| crystal | space group | case | theory | result |
|---|---|---|---|---|
| CaMn2SnO6 | R3 | at 300 K | r2SCAN+U | lattice thermal conductivity within one 100 nm grain (a) 5.0 W/(m K); lattice thermal conductivity within one 100 nm grain (b) 5.0 W/(m K); lattice thermal conductivity within one 100 nm grain (c) 3.8 W/(m K) |
| cubic Ni1 Ti1 Zn3 | Pm-3m | - | r2SCAN meta-GGA | elastic constant (C11) 179 GPa; elastic constant (C12) 112 GPa; elastic constant (C44) 110 GPa |
| KNaMnH9 | Pnma | - | r2SCAN+SOC | valence spin splitting 0.00 meV; valence spin splitting coefficient α 0.00 eV Å; conduction spin splitting 0.00 meV; conduction spin splitting coefficient α 0.00 eV Å |
| hexagonal C1 O1 Sc1 Y1 | P6_3mc | - | WC | theoretical band gap 1.24 eV |